DFT results

HfMgN₂ [Pnma] by r2SCAN => position of the strongest infrared absorption band 352 cm^-1, integrated IR intensity (strongest peak) 1326 km/mol, infrared intensity sum 5389 km/mol, highest longitudinal-optic (LO) polar mode frequency 774 cm^-1
NiYGe₂ [Cmcm], (010) biaxial strain, ε = +1% by r2SCAN => longest center-to-vertex distance in the Ge coordination polyhedron 2.496 angstrom, out-of-plane strain normal to (010) -1.101 %
AuPdSr₂N [P4/mmm], in the Sr₂PdCuN lattice by LDA => electronic density of states near the Fermi level (within about 0.2 eV) 0.303 states/eV per atom
elemental gallium-I by r2SCAN => average linear CTE at 100 K 13.8 10⁻⁶/K, average linear CTE at 200 K 17.5 10⁻⁶/K, average linear CTE at 300 K 18.4 10⁻⁶/K, average linear CTE at 400 K 18.8 10⁻⁶/K, average linear CTE at 500 K 19.0 10⁻⁶/K [experiment: linear thermal expansion coefficient 18 10⁻⁶/K (orthorhombic (oC8), 298 K)]